{"compound": "Pb(100)/monolayer PtS2 contact", "method": "r2SCAN+rVV10", "energy per unit area to separate the interface into unrelaxed slabs [J/m2]": 0.474, "interfacial spacing [Å]": 2.88, "WF of the contact [eV]": 3.95, "E_vac(with sheet) − E_vac(without sheet) [eV]": 1.04}
{"compound": "monolayer WS2 on NiSi2(111)", "method": "r2SCAN+rVV10", "energy per unit area to separate the interface into unrelaxed slabs [J/m2]": 0.350, "interfacial spacing [Å]": 3.17, "WF of the contact [eV]": 4.66, "E_vac(with sheet) − E_vac(without sheet) [eV]": -0.0492}